DFT results

Ba4AgAu2Bi (R-3m) | PET-OMat-S (machine-learned potential) | volume of the conventional unit cell (hexagonal axes, 24 atoms) 868.0 Å³ | volume per atom 36.17 Å³
hexagonal Sc$_5$Sn$_3$ (P6$_3$/mcm) | vdW-DF3-opt2 | unit-cell volume (16 atoms) 366.9 Å³
triclinic W$_2$Mo$_{13}$ (P-1) | MACE-MPA-0 (machine-learned potential) | unit cell volume (Z = 1) 235.7 Å³ | volume per atom 15.71 Å³
rhombohedral K$_3$B$_6$O$_{10}$Br (R3m) | LAK | unit-cell volume (hexagonal axes) 782.4 Å³ | number of atoms in the cell 60 | volume per atom 13.04 Å³
tetragonal Rh$_6$CoNiAl$_8$ (I4/mmm) | r2SCAN meta-GGA | volume of the unit cell (Z = 2) 409.7 Å³
trigonal BaVAsO$_6$ (P-31m) | PET-MAD-S 1.6+D3(BJ) (machine-learned potential) | unit cell volume 243.2 Å³ | number of formula units Z 2 | volume per atom 13.51 Å³
SiWO5 (I4mm) | MACE-MPA-0 (machine-learned potential) | volume of the conventional unit cell (14 atoms) 214.2 Å³
Cu5SnSb3 (Imm2) | r²SCAN+rVV10 | unit-cell volume (Z = 2) 323.6 Å³